Calculated properties

With r2SCAN+rVV10, we obtain for CsLiNpTe3 in Cmcm a volume of the conventional unit cell of 858.0 Å³ and a number of atoms in the cell of 24.
Calculations on K2CuAuI6 in I4/mmm with r2SCAN+rVV10 yield a cell volume (20 atoms) of 750.4 Å³ and a volume per atom of 37.52 Å³.
With r2SCAN+rVV10, we obtain for CsBi₃S₅ in Pnma a cell volume V (36 atoms) of 1039 Å³ and a volume per atom of 28.86 Å³.
Calculations on Ta₂BP in R3̄m with DFT (PBEsol) yield a volume of the conventional unit cell (hexagonal axes, Z = 3) of 166.3 Å³ and a volume per atom of 13.86 Å³.